Within r²SCAN with HSE06 band edges, the O_i defect in Fr3Lu(PO4)2 (space group P-3m1) is found to have a ZPL for capture of a valence-band hole (initial charge state -1) of 3.38 eV, a dFC (hole capture, initial charge state -1) of 2.87 eV, a mean phonon energy ħω for hole capture at q = -1 of 27 meV, a lower bound to the Huang-Rhys S factor for hole capture at a centre in charge state -1 of 106.5 and a classical nonradiative hole-trapping barrier (defect charge -1 before capture) of 0.02 eV.

Rb6PbCl8 (space group R-3) was studied in r²SCAN+rVV10, where its ⟨V_Bader⟩(Rb) equals 27.4 Å³, its ⟨V_Bader⟩(Pb) equals 23.6 Å³ and its ⟨V_Bader⟩(Cl) equals 35.6 Å³.